## calcium metaborate [C2]
r2SCAN+rVV10 results
remark: without LO-TO splitting
highest-frequency Γ mode without LO–TO splitting: 1499 cm-1

## ZrNiBe2 [P21/m], no spin
r2SCAN results
atomic volume: 12.4 Å^3/atom

## BaY2Si3O10 [P2_1/m]
r2SCAN, of the electrons alone, at long wavelengths results
refractive index: 1.746
birefringence Δn: 0.027

## TlAlBr4 [C2/m], sheet, 1 layer
rev-vdW-DF2 results
ΔHf: -1.13 eV per atom

## C15 ScIr2 [Fd-3m]
r2SCAN results
calculated density: 14.32 g/cm3
crystal binding energy relative to isolated atoms: 6.90 eV per atom
N(EF): 0.61 per eV per atom

## NaAlS2 [R-3m], temperature: 300, bands: hse06, carriers: holes, doping: 19
AMSET (r2SCAN's bands fitted to HSE06's, with spin-orbit coupling) results
ratio of POP to total scattering rate for holes in the pristine crystal at T = 300 K: 75 %
1/τ_POP (holes, pure crystal, 300 K): 111.0 per ps
Seebeck coefficient calculated with AMSET at 300 K and a hole concentration of 10¹⁹ cm⁻³: 464 uV/K

## NaLaZn3CdP4 [Pm]
PET-MAD-S 1.6 (machine-learned potential) results
modulus of rigidity (Hill average): 36.21 GPa
Young's modulus (Voigt–Reuss–Hill average): 91.30 GPa
maximum zone-centre vibrational frequency of the computational cell: 334.0 cm-1
energy of mixing ΔE_mix (reference states: NaLaCd4P4 and NaLaZn4P4, both in space group P2/m): 22.49 meV atom⁻¹

## Ba2Rh3ZnP4 [C222]
r2SCAN results
calculated density: 6.38 g/cm3
crystal binding energy relative to isolated atoms: 4.47 eV per atom
N(EF): 0.634 per eV per atom

## LaPdHg [P-62m]
PBEsol with the coupling to phonons results
electronic specific heat coefficient γ: 7.56 mJ/(mol K²)

## TlVF6 [R-3m]
r2SCAN results
calculated density: 4.98 g/cm3
energy above the lowest-energy combination of other phases: -45 meV atom⁻¹
crystal binding energy relative to isolated atoms: 4.29 eV per atom

## Sr2FeSbO6 [I4/m]
r2SCAN+U results
net magnetic moment μ: 0.00 μ_B/atom

## Ge2SnSiO8 [Immm]
SevenNet-l3i5+D3(BJ) (machine-learned potential) results
bulk modulus B0: 209 GPa